Simulation summary

formula  space group  case  functional  remark  result
2D heterostructure PtSTe/ZrNCl  -  -  r2SCAN+rVV10  unreliable, as it has next to no gap  binding energy 12.8 meV/Å²; spacing 3.69 Å; interface dipole -0.0667 eV
Sc6C2Sb3  I4/mmm  121Sb Mössbauer spectrum  DFT (r2SCAN)  -  mean isomer shift against InSb 1.69 mm/s
Ce3LiNa2S6  #12  -  DFT (r2SCAN)  -  volume 24.2 Å³/atom
Tl2HgSe2O6  #166  -  DFT (r2SCAN)  -  electron effective mass 0.76 m_e
V3Ti4  #11  -  DFT (r2SCAN)  -  electrons per atom (filled shells, Ti 3d) 3.0; band centre from the Fermi level (filled shells, Ti 3d) -1.30 eV; electrons per atom (filled shells, V 3d) 3.9; band centre from the Fermi level (filled shells, V 3d) -1.47 eV
PdHf4N2  #63  -  DFT (r2SCAN)  -  colour CIELAB (L*) 74; colour CIELAB (a*) 0.00; colour CIELAB (b*) 5; colour CIELAB (C*) 5
Ni2PdIrGe2  #99  -  hybrid DFT (HSE06)  -  density of states within about 0.2 eV of the Fermi level 0.267 states/eV per atom
ZnSrO2 (101) surface  #62  -  DFT (r2SCAN)  -  surface energy 0.92 J/m2